Simulation summary

According to r²SCAN+rVV10, a-Si$_{0.95}$Al$_{0.05}$O$_{0.79}$N$_{0.79}$ (remark: a learned potential made the glass) has a harmonic vibrational heat capacity per unit mass at 500 K of 0.965 J g⁻¹ K⁻¹ and a harmonic vibrational heat capacity per unit mass at 600 K of 1.03 J g⁻¹ K⁻¹.
According to r²SCAN+rVV10, a-La$_2$O$_3$–TiO$_2$–SiO$_2$ (24.2 mol% La$_2$O$_3$, 46 mol% TiO$_2$, 29.8 mol% SiO$_2$) (remark: a learned potential made the glass) has a harmonic vibrational heat capacity per unit mass at 500 K of 0.566 J g⁻¹ K⁻¹ and a harmonic vibrational heat capacity per unit mass at 600 K of 0.589 J g⁻¹ K⁻¹.